First-principles data

Formula & Space group & Theory & Result & expt. \\
\hline
CuCrS₂ & #160 & DFT-r2SCAN & ρ 4.57 g/cc; formation energy ΔEcp relative to the most competing phases 10 meV per atom; crystal binding energy relative to isolated atoms 4.09 eV atom⁻¹ & - \\
LiCdFeF₆ & #163 & r2SCAN+U & ρ 4.43 g/cc; formation energy ΔEcp relative to the most competing phases -7 meV per atom & - \\
Ra3MoO6 & P-1 & DFT-r2SCAN & ρ 8.18 g/cc; formation energy ΔEcp relative to the most competing phases -1 meV per atom; crystal binding energy relative to isolated atoms 5.38 eV atom⁻¹ & - \\
NaBiO2 & P42mc & r2SCAN+rVV10 & ρ 7.27 g/cc; formation energy ΔEcp relative to the most competing phases 64 meV per atom; crystal binding energy relative to isolated atoms 3.80 eV atom⁻¹ & - \\
CaCd₂P₂ & #164 & DFT-r2SCAN & ρ 4.84 g/cc & density 4.87 g/cm³ (CaAl2Si2 type, X-ray density, X-ray diffraction) \\
Mn2ZrSn & Fm-3m & DFT-r2SCAN & ρ 7.51 g/cc; crystal binding energy relative to isolated atoms 4.06 eV atom⁻¹; density of states at the Fermi energy 0.55 per eV per atom & - \\
RbZnSb & #198 & DFT-r2SCAN & ρ 4.52 g/cc; formation energy ΔEcp relative to the most competing phases 103 meV per atom; crystal binding energy relative to isolated atoms 2.00 eV atom⁻¹ & - \\
Cu₂Te & #225 & r2SCAN+rVV10 & ρ 7.51 g/cc; crystal binding energy relative to isolated atoms 3.48 eV atom⁻¹ & Cu2Te (phase not stated): density 7.27 g/cm³, cohesive energy 3.18 eV per atom (heats of formation) \\
Tl3Zn2F7 & I4/mmm & DFT-r2SCAN & ρ 7.76 g/cc; formation energy ΔEcp relative to the most competing phases 0 meV per atom; crystal binding energy relative to isolated atoms 3.53 eV atom⁻¹ & - \\
RbAgCdSe₂ & #119 & r2SCAN+rVV10 & ρ 5.75 g/cc; formation energy ΔEcp relative to the most competing phases 1 meV per atom; crystal binding energy relative to isolated atoms 2.96 eV atom⁻¹ & - \\
Hg₃Ge & #166 & r2SCAN+rVV10 & ρ 11.85 g/cc; formation energy ΔEcp relative to the most competing phases 133 meV per atom; crystal binding energy relative to isolated atoms 1.44 eV atom⁻¹; density of states at the Fermi energy 0.36 per eV per atom & - \\
YNiPO & #129 & DFT-r2SCAN & ρ 5.52 g/cc; formation energy ΔEcp relative to the most competing phases 18 meV per atom; crystal binding energy relative to isolated atoms 5.88 eV atom⁻¹; density of states at the Fermi energy 0.31 per eV per atom & - \\
YbAuIn & #189 & DFT-PBE & ρ 11.28 g/cc; formation energy ΔEcp relative to the most competing phases -42 meV per atom; crystal binding energy relative to isolated atoms 3.04 eV atom⁻¹; density of states at the Fermi energy 0.98 per eV per atom & - \\
CeNiB₄ & #65 & DFT-r2SCAN & ρ 6.66 g/cc; formation energy ΔEcp relative to the most competing phases 125 meV per atom; crystal binding energy relative to isolated atoms 6.05 eV atom⁻¹; density of states at the Fermi energy 0.53 per eV per atom & - \\
RuIrAs₃S & #2 & DFT-r2SCAN & ρ 8.96 g/cc; formation energy ΔEcp relative to the most competing phases 37 meV per atom; crystal binding energy relative to isolated atoms 4.70 eV atom⁻¹ & - \\
VMoO5(OH) & P1 & DFT-r2SCAN & ρ 3.76 g/cc; formation energy ΔEcp relative to the most competing phases 33 meV per atom & - \\
Sc₂FeSi₂ & #12 & DFT-r2SCAN & ρ 4.09 g/cc; formation energy ΔEcp relative to the most competing phases -1 meV per atom; density of states at the Fermi energy 0.67 per eV per atom & - \\
Ta₃CAs & #63 & DFT-r2SCAN & ρ 14.27 g/cc; formation energy ΔEcp relative to the most competing phases 111 meV per atom; crystal binding energy relative to isolated atoms 7.43 eV atom⁻¹; density of states at the Fermi energy 0.39 per eV per atom & - \\
Zr₃Pt₃Sb₄ & #220 & DFT-r2SCAN & ρ 10.61 g/cc; formation energy ΔEcp relative to the most competing phases 64 meV per atom; crystal binding energy relative to isolated atoms 5.34 eV atom⁻¹ & - \\
CeMo4O13 & Cmm2 & DFT-r2SCAN & ρ 5.31 g/cc; formation energy ΔEcp relative to the most competing phases 79 meV per atom; crystal binding energy relative to isolated atoms 5.83 eV atom⁻¹; density of states at the Fermi energy 0.19 per eV per atom & - \\
LaLu₃S₆ & #11 & DFT-r2SCAN & ρ 6.20 g/cc; formation energy ΔEcp relative to the most competing phases -2 meV per atom; crystal binding energy relative to isolated atoms 5.85 eV atom⁻¹ & - \\
Na₂TiO₃ & #15 & r2SCAN+rVV10 & ρ 3.64 g/cc; formation energy ΔEcp relative to the most competing phases -22 meV per atom; crystal binding energy relative to isolated atoms 5.32 eV atom⁻¹ & Na2TiO3 (phase not stated): density 3.19 g/cm³ \\
GaWCl8 & Cmcm & r2SCAN+U+rVV10 & ρ 3.39 g/cc; formation energy ΔEcp relative to the most competing phases -2 meV per atom & - \\
LaMnB4C & Cmmm & DFT-r2SCAN & ρ 5.48 g/cc; formation energy ΔEcp relative to the most competing phases 188 meV per atom; crystal binding energy relative to isolated atoms 6.00 eV atom⁻¹; density of states at the Fermi energy 0.26 per eV per atom & - \\